Simulation summary

thallium niobium vanadium oxide (TlNbV₂O₈) [Pnma, no. 62] | DFT-r2SCAN | electrons per atom (filled shells, V 3d): 2.9 | band centre from the valence band top (filled shells, V 3d): -3.00 eV | electrons per atom (filled shells, O 2p): 4.8 | band centre from the valence band top (filled shells, O 2p): -2.10 eV
palladium copper antimonide (PdCu₄Sb) [F4̄3m, no. 216], at a pressure of 8 GPa | DFT-HSE06 | lowest optical phonon at the zone centre (negative if imaginary): 44.06 cm⁻¹
C₁₇H₁₅BrO₃S [P1̄, no. 2] | r²SCAN+rVV10 | mean Bader basin volume (C): 10.2 Å³ | mean Bader basin volume (H): 6.5 Å³ | mean Bader basin volume (O): 16.8 Å³ | mean Bader basin volume (S): 6.8 Å³ | mean Bader basin volume (Br): 35.6 Å³
magnesium indium telluride (MgIn₂Te₄) [I4̄, no. 82] | perturbation theory (r²SCAN) | electronic permittivity, as AMSET was given it: 7.5
TaSn2S4Se2, sheet | vdW-DF2 | work function: 5.72 eV
sodium titanium oxide (Na₄TiO₄) [P1̄, no. 2], p-type carriers | HSE06+SOC (remark: The holes are so heavy that they may hop rather than move in bands, which the calculation assumes) | highest power factor over relaxation time (300 K): 5.5 ×10¹⁰ W/(m K² s) | highest power factor over relaxation time (600 K): 7.0 ×10¹⁰ W/(m K² s) | highest power factor over relaxation time (900 K): 7.3 ×10¹⁰ W/(m K² s)
Hf-Cr-Ga compound HfCr₅Ga₂ [P4̄m2, no. 115] | MACE-MPA-0 (machine-learned potential) | elastic constant C44: 80.35 GPa | Poisson's ratio (Hill average): 0.264 | longitudinal speed of sound in a polycrystal: 5.582 km/s | transverse speed of sound in a polycrystal: 3.163 km/s | elastic Debye temperature: 440.1 K
scandium silver carbide (Sc₆AgC₃) [P2₁/m, no. 11] | DFT-r2SCAN | resistivity times mean free path along worst axis: 86.7 ×10⁻¹⁶ Ω m²